At the r2SCAN+rVV10 and r2SCAN level, tetragonal ZnHgTe₂ (P4̄m2, #115) shows a strongest infrared line of 173 cm-1, a strongest infrared line's intensity of 192 km/mol, a total infrared intensity of 579 km/mol and a highest polar longitudinal frequency of 186 cm-1.